Co2AlSi2 [P-3m1]
functional: HSE12s
minimum optical phonon frequency ω_min at the Γ point (imaginary modes negative): 239.6 cm^-1